DFT results

Task: estimate the PET-MAD-S 1.6+D3(BJ) (machine-learned potential) result for K2Au2I3Cl3 (space group Fmm2).
Answer: volume of the unit cell 1327 Å³ and number of formula units Z 4

Q: What does GGA-PBEsol give for NaTa2O5 (space group Cmmm)?
A: The volume of the unit cell is 193.7 Å³, the number of atoms in the cell is 16 and the volume per atom is 12.11 Å³.